We ran r2SCAN meta-GGA on Mn3Fe4Co8Ga [Pm-3m] and found that its cell volume V is 183.7 Å³, its number of formula units Z is 1 and its volume per atom is 11.48 Å³.
When monoclinic ordered WS0.5Se1.5 [C2/m] is calculated with PET-MAD-S 1.6+D3(BJ) (machine-learned potential), the cell volume V is 482.3 Å³ and the number of atoms in the cell is 24.
When tetragonal Mn9Ga7 [P4mm] is calculated with r2SCAN meta-GGA, the cell volume V is 225.9 Å³ and the number of atoms in the cell is 16.
When YNbN2S [P-6m2] is calculated with PET-MAD-S 1.6 (machine-learned potential), the cell volume V is 149.3 Å³ and the number of atoms in the cell is 10.
We ran r2SCAN+U on monoclinic MgNi2W3O12 [P2/c] and found that its cell volume V is 388.4 Å³ and its number of atoms in the cell is 36.
When monoclinic AuCuSnTe3 [P21/m] is calculated with PET-OMAD-S (machine-learned potential), the cell volume V (12 atoms) is 301.6 Å³ and the volume per atom is 25.13 Å³.
When trigonal HgAu2ZnGa [P3m1] is calculated with r2SCAN meta-GGA, the cell volume V (Z = 1) is 98.16 Å³ and the volume per atom is 19.63 Å³.
We ran PET-OMAD-S (machine-learned potential) on monoclinic Pb4Si7C [Pm] and found that its cell volume V is 271.0 Å³, its number of formula units Z is 1 and its volume per atom is 22.58 Å³.
When NiSn4 [P3121] is calculated with DFT (PBEsol), the cell volume V (15 atoms) is 334.6 Å³.
We ran DFT (PBE) on monoclinic Cd2MnZnTe4 [Cm] and found that its cell volume V (16 atoms) is 534.1 Å³ and its volume per atom is 33.38 Å³.
When triclinic Li2CuPuCl8 [P-1] is calculated with r2SCAN+U+rVV10, the cell volume V is 274.3 Å³, the number of formula units Z is 1 and the volume per atom is 22.86 Å³.
We ran DFT (PBE) on cubic Tm3Mg [Fm-3m] and found that its cell volume V is 452.6 Å³ and its number of atoms in the cell is 16.
When orthorhombic Ba2La2Se5 [Cmcm] is calculated with r2SCAN+rVV10, the cell volume V (Z = 4) is 1207 Å³.
When orthorhombic TiMoP2 [Imm2] is calculated with DFT (PBE), the cell volume V is 118.4 Å³ and the number of atoms in the cell is 8.
When tetragonal Y2ZnO2 [I4/mmm] is calculated with r2SCAN meta-GGA, the cell volume V is 180.7 Å³ and the number of formula units Z is 2.
When antiperovskite La3SnC is calculated with r2SCAN meta-GGA, the cell volume V (5 atoms) is 142.4 Å³.
When cubic Sc3AlO6 [Ia-3] is calculated with r2SCAN meta-GGA, the cell volume V is 885.6 Å³ and the number of atoms in the cell is 80.
We ran LAK on cubic ordered SrSe0.25S0.75 [Pm-3m] and found that its cell volume V (8 atoms) is 231.7 Å³.
When orthorhombic SrCuO2 [Cmcm] is calculated with DFT (PBE), the cell volume V (16 atoms) is 236.9 Å³.
When tetragonal K2ZnMn2O7 [P-421m] is calculated with r2SCAN+U, the cell volume V is 383.0 Å³ and the number of atoms in the cell is 24.
We ran r2SCAN meta-GGA on trigonal CoRhAl6 [P31m] and found that its cell volume V is 347.3 Å³, its number of formula units Z is 3 and its volume per atom is 14.47 Å³.
When TiAl3-type TaPt3 is calculated with AM05, the cell volume V (Z = 2) is 122.1 Å³ and the volume per atom is 15.26 Å³.
When tetragonal TlZnGaS4 [I-4] is calculated with r2SCAN+rVV10, the cell volume V is 319.2 Å³ and the number of atoms in the cell is 14.
We ran DFT-LDA on PdAsS [P213] and found that its cell volume V is 203.5 Å³, its number of formula units Z is 4 and its volume per atom is 16.96 Å³.
When LiReO3 [R3c] is calculated with r2SCAN meta-GGA, the cell volume V (hexagonal axes) is 299.7 Å³ and the number of formula units Z is 6.
When Pd2Se3 [Cmcm] is calculated with r2SCAN+D3(BJ), the cell volume V (20 atoms) is 452.3 Å³.
When trigonal Bi2Sb4Te5Se [P3m1] is calculated with PBE+D4, the cell volume V is 373.7 Å³ and the number of formula units Z is 1.
When chalcopyrite CdGeP2 is calculated with r2SCAN meta-GGA, the cell volume V (Z = 4) is 359.5 Å³ and the volume per atom is 22.47 Å³.
When C4N5S3 [P-1] is calculated with rVV10, the cell volume V (Z = 2) is 325.2 Å³.
We ran GFN1-xTB (tight binding) on monoclinic SnSi3 [Cm] and found that its cell volume V is 385.3 Å³ and its number of formula units Z is 4.
When trigonal Hg3Zn3S2Te4 [P3m1] is calculated with HISS, the cell volume V is 341.3 Å³ and the number of formula units Z is 1.
We ran DFT (PBEsol) on trigonal MnCo3Al2 [P-3m1] and found that its cell volume V is 134.1 Å³, its number of formula units Z is 2 and its volume per atom is 11.18 Å³.